## C8H24Cl2CuN4O8 in P-1
PBEsol+D3(BJ) results
remark: doubtful: it includes the strain energy of another functional's geometry
ΔEf: -0.3 eV per atom

## SrBi2O6 in P-31m, #162
HSE06+D3 results
ΔEf: -1.4 eV per atom

## orthorhombic ScRuSi
r2SCAN results
ΔEf: -0.9 eV per atom

## Ra2P2S6 in P-1, #2, nonmagnetic calculation
r2SCAN+rVV10 results
ΔEf: -1.4 eV per atom

## CdMnCl4 in R-3m, #166
r2SCAN+U+rVV10 results
ΔEf: -1.5 eV per atom

## CdMg2S2Se in Cmc21
PBEsol results
ΔEf: -1.1 eV per atom

## B4AsN3 in P-43m, #215
RPA@r2SCAN results
ΔEf: -0.3 eV per atom

## GeSc2S4 in Cccm
MS2 results
remark: doubtful: it includes the strain energy of another functional's geometry
ΔEf: -1.4 eV per atom

## Fe8Al in R-3, #148
r2SCAN results
ΔEf: -0.1 eV per atom

## Pt4Zn6LiAu in I4/mmm
r2SCAN results
ΔEf: -0.5 eV per atom

## Ba2La2ThSb3S2 in I4/mmm, #139
r2SCAN+rVV10 results
ΔEf: -1.8 eV per atom

## Ir5InAl4 in P4/mmm, #123
r2SCAN results
ΔEf: -0.9 eV per atom